Calculated properties

SevenNet-l3i5 (machine-learned potential) predicts that Cr1 N1 Y2 in R-3m has a volume of 20 Å³ per atom. DFT (r2SCAN) gives Hg4Se3S in Cm a volume of 29 Å³ per atom. r2SCAN+rVV10 gives AgScNpSe4 in Imma a volume of 26 Å³ per atom. PET-MAD-S 1.6 (machine-learned potential) predicts that Ag1 As1 Te2 Y2 in I-4m2 has a volume of 36 Å³ per atom.